DFT results

PET-OMAD-S (machine-learned potential) gives TiTaRe2Mo2 [Imm2] (at 20 GPa) a cell volume per atom of 15.1 Å3/atom.